Simulation summary

compound, space group, measured, method, ΔHf [eV atom⁻¹]
C1 Mo1 W1, R3m, -, DFT-r2SCAN, -0.05
La1 Pd1, Cmcm, "formation enthalpy = -150 kJ/mol (298 K, high temperature calorimetry)", DFT-PBEsol, -0.77